EAM (force field) gives PdFe₃ in Fm3̄m a unit cell volume of 197.6 Å³ and a number of atoms in the cell of 16.
PET-OMat-S (machine-learned potential) predicts that kesterite Cu₂MnSnS₄ has a volume of the unit cell of 329.2 Å³ and a number of formula units Z of 2.
PBE gives Ti2Co3Ag in R-3m a unit cell volume (hexagonal axes, Z = 3) of 251.2 Å³ and a volume per atom of 13.96 Å³.
HSE06 gives Cu₂Ge in Fm3̄m a volume of the unit cell (Z = 4) of 182.9 Å³ and a volume per atom of 15.24 Å³.
r2SCAN+rVV10 gives MgCr₂O₇ in R3̄ a conventional cell volume (hexagonal axes) of 473.1 Å³ and a number of formula units Z of 3.
PBEsol gives Ba₂Mn₂Al₅In in I4/mmm a volume of the unit cell (20 atoms) of 435.4 Å³ and a volume per atom of 21.77 Å³.
vdW-DF3-opt2 gives chalcopyrite ZnGeAs₂ a volume of the conventional unit cell (Z = 4) of 367.2 Å³.
r2SCAN+rVV10 predicts that AgMnTe2 in P1 has a cell volume of 213.8 Å³ and a number of atoms in the cell of 8.